AsB4P2Sb (R3m, #160), at 6 GPa by GFN1-xTB (tight binding) => volume 12.9 Å³/atom